DFT results

compound; symmetry; functional; result
ordered GaAs0.4Sb0.6; Cm, #8; SevenNet-0 (machine-learned potential); "volume of the conventional unit cell 546.5 Å³; number of atoms in the cell 20"
Ni3PtPd2Au2; Fmm2; PBE; "volume of the conventional unit cell 466.7 Å³; number of atoms in the cell 32; volume per atom 14.58 Å³"
Mo2 V1; I4/mmm, #139; PET-OMat-S (machine-learned potential); "volume of the conventional unit cell 89.59 Å³; number of atoms in the cell 6; volume per atom 14.93 Å³"
Mn1 Pt1 Rh1 Sn1; F-43m, #216; r²SCAN-L; "volume of the conventional unit cell 257.9 Å³; number of atoms in the cell 16"
C1 Na2 Ni1 O7 P1; P1, #1; r²SCAN+U; volume of the conventional unit cell (24 atoms) 285.8 Å³
ordered Sn0.5Ge0.5; F-43m, #216; PBEsol; "volume of the conventional unit cell 233.4 Å³; number of atoms in the cell 8; volume per atom 29.17 Å³"
Au1 Nb3 V8; P3m1, #156; r2SCAN; volume of the conventional unit cell (Z = 1) 179.2 Å³
ordered YIn0.5Ga0.5O3; P-6m2, #187; PBE; volume of the conventional unit cell (10 atoms) 136.5 Å³
Cd5Se4S; P3m1; r2SCAN; volume of the conventional unit cell (20 atoms) 563.0 Å³
Ta4Nb4Pt; I4/mmm; r2SCAN; "volume of the conventional unit cell 316.8 Å³; number of formula units Z 2"
Ag1 Ga1 Te4 Zn2; I-42m, #121; HSE06; "volume of the conventional unit cell (Z = 2) 478.7 Å³; volume per atom 29.92 Å³"
H2 K1 Pd1 Rb1; Cmcm, #63; r2SCAN; "volume of the conventional unit cell 443.7 Å³; number of atoms in the cell 20; volume per atom 22.19 Å³"
In2 O1; P4/nmm, #129; r2SCAN; "volume of the conventional unit cell 1645 Å³; number of formula units Z 26; volume per atom 21.09 Å³"
As4 Ga1 In3; Amm2, #38; r²SCAN-L; "volume of the conventional unit cell 461.4 Å³; number of formula units Z 2"
S2 Se4 Te1 Zn7; Cm, #8; PET-OMAD-S (machine-learned potential); "volume of the conventional unit cell 619.9 Å³; number of atoms in the cell 28"
Ga2 O7 Si2; C2/m, #12; r2SCAN; "volume of the conventional unit cell 228.5 Å³; number of atoms in the cell 22"
As2 In2 S1 Se2 Zn3; Imm2, #44; r2SCAN; volume of the conventional unit cell (Z = 2) 486.2 Å³
Br4 Pb6 Se1 Te3; P1, #1; r2SCAN; "volume of the conventional unit cell 525.2 Å³; number of atoms in the cell 14"
Bi1 Cl1 O2 Pb1; Cmcm, #63; rev-vdW-DF2; volume of the conventional unit cell (20 atoms) 394.8 Å³
ScGa3O6; R3; r²SCAN+U; "volume of the conventional unit cell (hexagonal axes, Z = 3) 304.2 Å³; volume per atom 10.14 Å³"
ordered Sn0.1Si0.4Ge0.5; R3m, #160; r2SCAN; volume of the conventional unit cell (hexagonal axes, 30 atoms) 680.8 Å³
Rb2AgBiI6; P-3m1; r²SCAN+rVV10; "volume of the conventional unit cell (10 atoms) 418.4 Å³; volume per atom 41.84 Å³"
Al1 Cu2 In1 Se4; Ama2, #40; PET-OMat-S (machine-learned potential); "volume of the conventional unit cell 759.2 Å³; number of formula units Z 4; volume per atom 23.72 Å³"
O4 Ta1 V1; I41md, #109; r²SCAN+U+rVV10; volume of the conventional unit cell (Z = 4) 264.7 Å³
Ag1 Au1 Ca1 Cd1 Mg1; C2221, #20; PBEsol; volume of the conventional unit cell (20 atoms) 444.4 Å³
beta-GaN; -; PBEsol; "volume of the conventional unit cell 90.92 Å³; number of atoms in the cell 8"
Al1 Ga2 In2 N7 Sc2; Cm, #8; PET-MAD-S 1.6+D3(BJ) (machine-learned potential); "volume of the conventional unit cell 298.1 Å³; number of formula units Z 2"
In2Al3N4As; R3m; PBEsol; "volume of the conventional unit cell (hexagonal axes, 30 atoms) 424.4 Å³; volume per atom 14.15 Å³"
Cu1 In1 S1 Te1; I212121, #24; LDA; volume of the conventional unit cell (Z = 4) 388.2 Å³
F10 Pu3 Rb1; Fm-3m, #225; r2SCAN; "volume of the conventional unit cell 1786 Å³; number of formula units Z 8"
NiGe; Pm-3m; r²SCAN+rVV10; volume of the conventional unit cell (Z = 1) 25.02 Å³
Sc2Se3; Pnma; LDA; volume of the conventional unit cell (20 atoms) 396.7 Å³